Computed values

formula  theory  remark  result
hexagonal NbN(10-10)/fcc Cu(100)  r2SCAN+rVV10  -  work of separation (WoS) 2.02 J/m^2; shortest interatomic distance across the interface 2.00 angstrom; ΔΦ (film relative to the substrate) 0.89 eV
monoclinic Pt5Se4(10-2)/rhombohedral Bi(0001)  r2SCAN+rVV10  -  work of separation (WoS) 0.82 J/m^2; shortest interatomic distance across the interface 2.71 angstrom; ΔΦ (film relative to the substrate) 1.13 eV
cubic GeTe(100)/rhombohedral Sb2Te2Se(0001), lattice match 2  r2SCAN+rVV10  -  work of separation (WoS) 0.324 J/m^2; shortest interatomic distance across the interface 3.52 angstrom; interface dipole potential step ΔV -0.00856 eV
hexagonal BeO(0001)A/hexagonal ZnO(10-10)  r2SCAN+rVV10  -  work of separation (WoS) 1.48 J/m^2; shortest interatomic distance across the interface 1.63 angstrom; interface dipole potential step ΔV -0.587 eV
Im-3m Ta(110) on P212121 BaSiO3(001)  r2SCAN+rVV10  this method failed a lab check: work of separation  work of separation (WoS) 1.08 J/m^2
orthorhombic KAs(010)/cubic InP(110)  r2SCAN+rVV10  -  work of separation (WoS) 0.50 J/m^2; shortest interatomic distance across the interface 2.78 angstrom; interface dipole potential step ΔV -2.33 eV
half-Heusler YNiSb(110)/cubic Li2S(110)  r2SCAN+rVV10  -  work of separation (WoS) 0.796 J/m^2; shortest interatomic distance across the interface 2.41 angstrom; interface dipole potential step ΔV 0.722 eV
cubic AlP(111)A/rhombohedral CdCl2(0001)  r2SCAN+rVV10  -  work of separation (WoS) 0.451 J/m^2; shortest interatomic distance across the interface 2.15 angstrom; interface dipole potential step ΔV -0.483 eV
Fm-3m ThN(100) on I4/mmm WSi2(001)  r2SCAN+rVV10  -  work of separation (WoS) 2.57 J/m^2; shortest interatomic distance across the interface 2.90 angstrom; ΔΦ (film relative to the substrate) -1.97 eV
P42/mnm IrO2(110) on Ibam Ba2ZnSb2(010)  r2SCAN+rVV10  this method failed a lab check: work of separation  work of separation (WoS) 1.82 J/m^2
R-3m B6As(10-11) on Fm-3m PbS(110)  r2SCAN+rVV10  -  work of separation (WoS) 1.51 J/m^2; shortest interatomic distance across the interface 1.94 angstrom; interface dipole potential step ΔV 0.757 eV
cubic Li2Se(110)/sillenite Bi12GeO20(110)  r2SCAN+rVV10  -  work of separation (WoS) 0.781 J/m^2; shortest interatomic distance across the interface 1.84 angstrom; interface dipole potential step ΔV 0.395 eV
monoclinic MnPS3(001)/cubic Si(110), lattice match 2  r2SCAN+rVV10  -  work of separation (WoS) 0.222 J/m^2; shortest interatomic distance across the interface 3.17 angstrom; interface dipole potential step ΔV -0.120 eV
cubic V3Sb(110)/rhombohedral LiPb(01-12)  r2SCAN+rVV10  -  work of separation (WoS) 2.54 J/m^2; shortest interatomic distance across the interface 2.68 angstrom; ΔΦ (film relative to the substrate) 0.0154 eV
hexagonal Pt2Si3(0001)/zircon-type ZrSiO4(100)  r2SCAN+rVV10  this method failed a lab check: work of separation  work of separation (WoS) 1.23 J/m^2
cubic LuPd(100)/monoclinic AlGa3N4(010) [wurtzite (11-20)]  r2SCAN+rVV10  this method failed a lab check: work of separation  work of separation (WoS) 2.96 J/m^2
fcc Cu(100)/cubic SiGe(110)  r2SCAN+rVV10  this method failed a lab check: work of separation  work of separation (WoS) 2.48 J/m^2
orthorhombic TiGe2(111)/tetragonal CuAlS2(101)  r2SCAN+rVV10  this method failed a lab check: work of separation  work of separation (WoS) 0.86 J/m^2
P63/mmc V2AlC(0001) on Pna21 ZnSiN2(010)  r2SCAN+rVV10  this method failed a lab check: work of separation  work of separation (WoS) 3.41 J/m^2
rhombohedral CrCl3(0001)/trigonal ZrSe2(0001)  r2SCAN+rVV10  -  work of separation (WoS) 0.223 J/m^2; shortest interatomic distance across the interface 3.48 angstrom; interface dipole potential step ΔV -0.0488 eV
fcc Pt(100)/B2 HoMg(100)  r2SCAN+rVV10  -  work of separation (WoS) 5.20 J/m^2; shortest interatomic distance across the interface 2.51 angstrom; ΔΦ (film relative to the substrate) 2.79 eV
CuPd(110) on Ta2O5(100) (B-type pentoxide structure)  r2SCAN+rVV10  this method failed a lab check: a work of adhesion's change between two substrates  interfacial cleavage energy 1.07 J/m^2; adhesion work (no more than twice the surface energy of the metal) 1.07 J/m^2; wetting angle 117 °
bcc Na(100)/α-Pt2Si(100)  r2SCAN+rVV10  -  work of separation (WoS) 1.81 J/m^2; shortest interatomic distance across the interface 2.79 angstrom; ΔΦ (film relative to the substrate) -2.65 eV
Tl(0001) on N-ended Ta2N(0001) (ε-Fe2N structure)  r2SCAN+rVV10  -  interfacial cleavage energy 0.85 J/m^2; adhesion work (no more than twice the surface energy of the metal) 0.85 J/m^2; wetting angle 36 °; interfacial spacing d 2.31 angstrom